At the DFT (r2SCAN) level, the Si(100)/Ru2Si interface, with P segregated at the interface shows an interfacial energy of -0.18 J/m2.
At the hybrid DFT (HSE06) level, BaLaF6 (P-1) shows a computed lowest direct bandgap of 2.82 eV.
According to DFT (r2SCAN), MnRh5Zn6 (Immm) has a magnetic moment per atom of 0.00 μ_B/atom.
According to DFT (PBEsol), MgZn4SSe4 (R3m) has a m_h* (harmonic average over directions) of 0.278 m_0, a VRH shear modulus G of 25.00 GPa, a Hill-averaged Young's modulus of 66.20 GPa, a C11 of 103.3 GPa and a C12 of 44.57 GPa.
According to hybrid DFT (HSE06), C16H20N2OS (P-1) has a computed lowest direct bandgap of 4.15 eV and a computed SOC-corrected band gap of 4.07 eV.
At the DFT (r2SCAN) level, MgRh4Ir (C2/m) shows a plasma frequency ω_p of 4.96 eV, an RMS Fermi velocity of 3.16 ×10⁵ m/s, a product of resistivity and mean free path of 7.25 ×10⁻¹⁶ Ω m², a minimum plasma energy ħω_p of 3.79 eV, a largest principal value of ω_p of 6.50 eV and a ρλ product along the best axis of 4.70 ×10⁻¹⁶ Ω m².
At the hybrid DFT (HSE06) level, VP3O9 (P212121) shows a computed lowest direct bandgap of 3.48 eV.
At the r²SCAN+rVV10 level, melt-quenched amorphous (Ta2O5)0.333(TiO2)0.467(PbO)0.2 (remark: a learned potential made the glass) shows an average Born effective charge of O of -2.54 e, an average Born effective charge of Pb of 3.34 e, an average Born effective charge of Ta of 6.20 e and an average Born effective charge of Ti of 5.01 e.